Simulation summary

Th2Ir6B(111) surface in Fm-3m was studied in RPBE, where its ΔE_CO* (RPBE) equals -1.845 eV.